DFT results

## monoclinic disilver carbonate, (10-1) surface, outermost layer 2 O, subsurface C, from the bulk band edges
HSE06 results
E_vac − E_CBM: 4.02 eV

## U2Co3BeSi4 (P-4m2)
r2SCAN results
average net Bader charge per U atom: 1.55 e
average net Bader charge per Co atom: -0.89 e
average net Bader charge per Be atom: 1.39 e
average net Bader charge per Si atom: -0.46 e